Compound	Symmetry	System	Theory	Remark	Result
tetragonal K2AuBr4	P4/mmm, no. 123	neutral Au vacancy defect (Vac_Au), vs. pure elements, 28 atoms/cell	PBEsol+D3(BJ)	doubtful: it includes the strain energy of another functional's geometry	formation energy E_f 0.28 eV
TiSi2 (010) (Fddd) on Bi2O3 (10-1)	-	-	r2SCAN+rVV10	-	shortest interfacial contact distance 1.63 angstrom; interface dipole (ID) 1.10 eV
LiYS2	P-3m1	-	MS2	-	ΔE_f -1.96 eV atom⁻¹
hexagonal YCo3Cu2	P6/mmm, no. 191	-	DFT-r2SCAN	-	largest sphere-integrated spin magnetisation 1.74 Bohr magnetons
tetragonal LaRh2Al9	I41/amd, no. 141	-	DFT-r2SCAN	-	Rh–Al nearest-neighbor distance 2.59 angstrom; La–Al nearest-neighbor distance 3.35 angstrom
CaAl2Te4	P4/nbm	Mg on Al's site, site 2d at 0.75 0.25 0.5, in the growth that favours it most	r2SCAN+rVV10 with HSE06 band edges	further charges may be stable	midgap formation energy 0.40 eV
(111) monoclinic Y2ScCrS6 surface	P21/c, no. 14	S termination above 3 S, from the bulk band edges	DFT-HSE06	-	E_vac − E_VBM 6.65 eV
trigonal ScTi2N3	P-3m1, no. 164	-	DFT-PBEsol	-	300 K nanowire resistivity for a square cross section 8 nm on a side 29.8 μΩ·cm